Calculations on amorphous Zr63B22Ti15 with r2SCAN (remark: a learned potential made the glass) yield a ρ of 6.002 g cm⁻³, an average coordination number of 11.697, an average bond length d_avg of 2.955 angstrom and a formation energy relative to the pure elements of -0.115 eV per atom.
Calculations on non-crystalline gallium indium zinc oxide (Ga0.74In0.16Zn0.1O1.45) with r2SCAN+rVV10 (remark: a learned potential made the glass) yield a ρ of 5.659 g cm⁻³, an elastic modulus (E) of 111.497 GPa, a mean coordination of the cations of 4.742, an average bond length d_avg of 1.954 angstrom and a formation energy relative to the pure elements of -1.934 eV per atom.
Calculations on Ge2Ir in No. 142 with r2SCAN yield a mass density of 11.37 g cm⁻³, an E_hull (compound itself excluded from the hull) of 43 meV per atom, a cohesive energy of the solid of 5.18 eV per atom and a total DOS at the Fermi energy of 0.30 per eV per atom.
With r2SCAN, we obtain for O7Sr3Zr2 in No. 139 a mass density of 5.16 g cm⁻³, an E_hull (compound itself excluded from the hull) of 37 meV per atom and a cohesive energy of the solid of 6.51 eV per atom.
With r2SCAN, we obtain for InNbO3 in Fd-3m a mass density of 5.74 g cm⁻³, an E_hull (compound itself excluded from the hull) of 67 meV per atom, a cohesive energy of the solid of 5.74 eV per atom and a total DOS at the Fermi energy of 0.05 per eV per atom.
With r2SCAN, we obtain for HfSiTe in P4/nmm a mass density of 8.04 g cm⁻³, an E_hull (compound itself excluded from the hull) of -9 meV per atom, a cohesive energy of the solid of 5.23 eV per atom and a total DOS at the Fermi energy of 0.21 per eV per atom. Measurements on HfSiTe (P4/nmm) find a density of 8.47 g/cm³ (calculated from lattice parameters).
Calculations on Mg5Ru8Sb3 in No. 221 (non-spin-polarized) with r2SCAN+rVV10 yield a mass density of 8.89 g cm⁻³, a cohesive energy of the solid of 4.55 eV per atom and a total DOS at the Fermi energy of 0.91 per eV per atom.
Calculations on Sr2ZnTeO6 in C2/m with r2SCAN yield a mass density of 6.14 g cm⁻³, an E_hull (compound itself excluded from the hull) of 6 meV per atom and a cohesive energy of the solid of 4.66 eV per atom.
Calculations on non-crystalline ZrBaOx (Zr:Ba = 62:38) with r2SCAN+rVV10 (remark: a learned potential made the glass) yield a ρ of 5.180 g cm⁻³, an elastic modulus (E) of 70.695 GPa, a mean coordination of the cations of 6.267, an average bond length d_avg of 2.378 angstrom and a formation energy relative to the pure elements of -3.511 eV per atom.
Calculations on non-crystalline HfLaBaOx (Hf:La:Ba = 77:18:5) with r2SCAN+rVV10 (remark: a learned potential made the glass) yield a ρ of 8.46 g cm⁻³.
With r2SCAN, we obtain for MnNiP in P-62m a mass density of 6.79 g cm⁻³, an E_hull (compound itself excluded from the hull) of -55 meV per atom, a cohesive energy of the solid of 4.39 eV per atom and a total DOS at the Fermi energy of 0.26 per eV per atom.
Calculations on Y5Sc4In4 in I4/m with r2SCAN (remark: elastically unstable) yield a mass density of 5.04 g cm⁻³.
Calculations on In3Mg4S16Sc5 in No. 1 with r2SCAN+rVV10 yield a mass density of 3.24 g cm⁻³, an E_hull (compound itself excluded from the hull) of 12 meV per atom and a cohesive energy of the solid of 4.72 eV per atom.
Calculations on Br6In2KLa in No. 146 with r2SCAN yield a mass density of 3.676 g cm⁻³, a nearest-neighbor distance averaged over all atoms of 3.043 angstrom, a lattice parameter along the a axis of 8.268 angstrom, a unit-cell edge length c of 20.30 angstrom and an average distance from the La site to its 6 nearest neighbors of 2.955 angstrom.
Calculations on magnesium sulfide (MgS) in No. 216 with r2SCAN+rVV10 yield a mass density of 2.08 g cm⁻³, an E_hull (compound itself excluded from the hull) of 58 meV per atom and a cohesive energy of the solid of 4.09 eV per atom. When MgS (Fm-3m) is measured, the cohesive energy is 4 eV per atom (from formation heats). When MgS (NaCl type, Fm-3m) is measured, the density is 2.66 g/cm³.
With r2SCAN, we obtain for MgZn2Te3 in Cc a mass density of 4.92 g cm⁻³, an E_hull (compound itself excluded from the hull) of 13 meV per atom and a cohesive energy of the solid of 2.63 eV per atom.